CrRh4CoAl2 (P4/mmm) was studied in DFT (PBEsol), where its density equals 9.201 g/cm³, its mean distance to the nearest neighbour equals 2.565 Å, its lattice constant a equals 4.185 Å, its lattice constant c equals 5.942 Å and its mean distance from the Co site to its 8 nearest neighbours equals 2.563 Å.

Within DFT (r2SCAN), Rb₂HgH₄ (Fddd) is found to have a density of 4.06 g/cm³ and a cohesive energy of 1.75 eV/atom.

CsZnTiOF5 (Imma) was studied in r2SCAN+rVV10, where its density equals 4.34 g/cm³, its energy above competing phases equals 25 meV/atom and its cohesive energy equals 4.84 eV/atom.

vanadyl phosphate (VPO₅) (P6₃/m) was studied in DFT (r2SCAN), where its density equals 2.90 g/cm³, its energy above competing phases equals 360 meV/atom and its cohesive energy equals 5.25 eV/atom.

Within DFT (PBEsol), ordered Au₂Ga₀.₄Al₆.₆N₇ (P3m1) is found to have a density of 6.35 g/cm³, an energy above competing phases of 27 meV/atom and a states at Fermi level of 0.04 per eV per atom.

Within DFT (r2SCAN), LaRhPO (P4/nmm) is found to have a density of 6.87 g/cm³, an energy above competing phases of -81 meV/atom, a cohesive energy of 6.16 eV/atom and a states at Fermi level of 0.31 per eV per atom.

Hf₃Te₂ (I4/mmm) was studied in rev-vdW-DF2, where its density equals 10.71 g/cm³, its energy above competing phases equals -14 meV/atom and its states at Fermi level equals 0.48 per eV per atom.

amorphous GeTeSe (atomic ratio Ge:Te:Se = 27:28:45) was studied in r2SCAN+rVV10 (remark: a learned potential made the glass), where its density equals 4.627 g/cm³, its Young's modulus equals 15.450 GPa, its mean coordination equals 2.543, its mean bond length equals 2.479 Å and its formation energy equals -0.103 eV/atom.